crystal  symmetry  method  result
CrV(PO4)2  P1  r²SCAN+U  unit cell volume 420.8 Å³; number of atoms in the cell 36
Nb2O3  R-3c  PBEsol  unit cell volume (hexagonal axes) 341.7 Å³; number of atoms in the cell 30